1. C8H16N4S2 (C2/c): r2SCAN + SOC valence-band spin splitting 0.00 meV, VB spin-splitting coefficient α 0.00 eV Å, CB spin splitting 0.00 meV, spin-splitting coefficient α for conduction electrons 0.00 eV Å
2. BaYS2F (P4/mmm, no. 123), positive charge carriers (holes): HSE06 + SOC maximum PF/τ at 300 K with a Seebeck coefficient of at least 100 μV/K in magnitude 4.8 ×10¹⁰ W/(m K² s), maximum PF/τ at 600 K with a Seebeck coefficient of at least 100 μV/K in magnitude 20 ×10¹⁰ W/(m K² s)
3. Hg2PdPuO6 (C2/m, no. 12): r2SCAN shifted to the HSE06 gap computed absorption edge offset above E_g 0.01 eV, optical absorption edge at 10 μm⁻¹ (direct transitions only) 2.18 eV, linear absorption coefficient (direct transitions, 589 nm) 5.7 per μm, theoretical maximum power conversion efficiency of a 0.5 μm thick solar cell from direct absorption 22.3 %
4. Co3NiCu10 (C2, no. 5): DFT-r2SCAN formation enthalpy 0.11 eV per atom
5. In2AlGaS4 (C2, no. 5), C2 order with 33% unlike pairs: DFT-r2SCAN configurational energy relative to the ordered C2 structure containing 100% unlike pairs -1.185 meV per atom
6. Ag2SeO4 (011)/InP (110) junction: r2SCAN+rVV10 work of separation (WoS) 1.14 J m-2, minimum distance across the interface d_min 2.18 Å, interface dipole barrier -0.00421 eV
7. mottramite (lead copper vanadate hydroxide): DFT-r2SCAN O–H nearest-neighbor distance 0.99 Å, V–O nearest-neighbor distance 1.68 Å, Cu–O nearest-neighbor distance 1.94 Å, Pb–O nearest-neighbor distance 2.48 Å
8. La2O2Te (lanthanum oxytelluride) (I4/mmm, no. 139), F dopant on a Te site (F_Te): r2SCAN with HSE06 band edges 0–0 transition energy for hole capture starting from charge state 0 2.29 eV, Franck–Condon shift for hole capture at charge 0 0.60 eV, peak photon energy emitted if hole capture by the 0 charge state is radiative 1.69 eV, emission bandwidth at 300 K for hole capture by a center of charge 0 0.44 eV